compound & space group & system & theory & work function Φ [eV] \\
\hline
La3CoCu & P-1 & (101) surface, no spin & r2SCAN meta-GGA & 2.65 \\
tetragonal B1 Dy2 Lu1 Pb1(110) surface & P4/mmm & - & r2SCAN meta-GGA & 2.42 \\
tetragonal Ge1 Mn1 Zr1(001) surface & I4/mmm & film 13.5 angstroms in thickness & DFT (PBEsol) & 3.40 \\
trigonal Co2 Ga1 Ge2(10-10) surface & P-3m1 & outermost layer Ga, subsurface CoGe & r2SCAN meta-GGA & 4.17 \\
LaAu2GaSn & P4/nmm & (100) surface, 4.5 Å film & MS1 & 3.62 \\
Mn4Al11 & P-1 & (001) surface, ending in Mn over 2 Al & r2SCAN meta-GGA & 4.33 \\
cubic Pd1 Yb1(110) surface & Pm-3m & outermost layer Pd1 Yb1, subsurface Pd1 Yb1 & r2SCAN meta-GGA & 3.09 \\
Al3 Ca3 Ir1 Si2 & - & (10-10)-cut slab, around 12 Å in thickness, indices relative to the ordered structure's axes, outermost Ca exchanged for Sr & DFT (PBEsol) & 2.52 \\
tetragonal As1 Mg1 Pd5(112) surface & P4/mmm & outermost layer 2 Pd, subsurface MgPdAs & r2SCAN meta-GGA & 4.74 \\
TlMo3Se3 & P63/m & (10-10) surface, ending in Se over Tl & r2SCAN meta-GGA & 3.80 \\
cubic Si1 W1(110) surface & P2$_{1}$3 & - & r2SCAN meta-GGA & 4.87 \\
Cu6Zn3Sn3Se4S8 & Cm & (20-1) surface, ending in Zn3Sn3S6 over Cu6Se4S2 & r2SCAN meta-GGA & 5.32 \\
tetragonal Al3 N4 Ti1(100) surface & I4/mmm & film 6.2 angstroms in thickness & HSE03 & 1.87 \\
Sc3SiS2 & Immm & (011) surface, ending in Sc over Si & r2SCAN meta-GGA & 3.12 \\
orthorhombic Mg1 Ni1 Si1(112) surface & Pnma & spin polarisation off & r2SCAN meta-GGA & 4.13 \\
tetragonal Co2 Pt1 Rh1(100) surface & P4/mmm & outermost layer CoRh, subsurface CoPt & r2SCAN meta-GGA & 4.75 \\
FePd2Au & P4/mmm & (212) surface & r2SCAN meta-GGA & 4.76 \\
rhombohedral Al3 Hf2 Ni1(11-23) surface & R-3m & spin polarisation off & r2SCAN meta-GGA & 4.10 \\
TiRh2Si & I4/mmm & (100) surface, 5.9 Å film & DFT (PBEsol) & 4.41 \\
tetragonal C1 Co1 Lu1(001) surface & P4$_{2}$/mmc & outermost layer Lu, subsurface CoC & r2SCAN meta-GGA & 3.44 \\
Au1 In2 Ni1 & - & (11-20)-cut slab, around 8 angstroms thick, outermost indium swapped out for silver & r2SCAN meta-GGA & 4.47 \\
N1 Sc3 Si1 & - & (100)-cut slab, around 9 Å in thickness, indices relative to the ordered structure's axes, outermost Sc exchanged for In & HSE03+SOC & 3.87 \\
monoclinic Ce1 I4 Sr1(11-1) surface & C2/c & outermost layer half a plane of I, subsurface I & r2SCAN meta-GGA & 3.20 \\
monoclinic N7 Zr8(110) surface & C2/m & outermost layer half a plane of N, subsurface 2 Zr & r2SCAN meta-GGA & 3.41 \\
GdNiZn & P-62m & (10-10) surface, ending in Gd over Ni & r2SCAN meta-GGA & 2.98 \\
cubic Re2 Ta1 Ti1(110) surface & Fm-3m & - & r²SCAN+rVV10 & 4.79 \\
orthorhombic Ni1 Si1 Zr1(201) surface & Pnma & spin polarisation off & r2SCAN meta-GGA & 3.75 \\
Sc5SiSe4 & I4/m & (100) surface, ending in half a plane of ScSe over Se & r2SCAN meta-GGA & 2.95 \\
tetragonal Ge1 In4 La3(110) surface & I4/mcm & outermost layer half a plane of In, subsurface La$_{2}$In$_{4}$ & r2SCAN meta-GGA & 4.06 \\
orthorhombic La1 Ni1 Si2(010) surface & Cmcm & outermost layer Ni, subsurface 2 Si & r2SCAN meta-GGA & 4.76 \\
Al1 Ga2 Ru3 & - & (010)-cut slab, ~13 Å thick ({110} of the parent cubic lattice), outermost Ga replaced by Ge & vdW-DF3-opt1 & 4.91 \\
orthorhombic ordered Sr$_{0.5}$Ca$_{0.5}$Ga(010) surface & Amm2 & film 8.2 angstroms in thickness & r2SCAN meta-GGA & 2.73 \\